When the sodium uranium oxide Na5UO5 (space group C2/m, no. 12) is calculated with r²SCAN, the max. atomic moment is 0.86 μ_B, the saturation magnetization is 0.00 T and the FM stabilisation energy against the most favourable competing order is -3 meV per magnetic atom.